Simulation summary

## threefold-coordinated oxygen vacancy adjacent to Ge and Y in ZrO₂ at Δμ(O) = −3.9 eV
HSE06 results
relaxation energy of the first added electron: 1.58 eV
E_opt of the first trapped electron: 3.46 eV
effective correlation energy U_eff: -0.563 eV
binding energy E_bind: 1.27 eV